Calculated properties

When MnSrSb2 (space group P4/nmm) is calculated with r2SCAN, the unit cell volume is 227.2 Å³ and the number of atoms in the cell is 8. We ran r2SCANh on RuCa2H6 (space group Fm-3m) and found that its unit cell volume (Z = 4) is 370.4 Å³.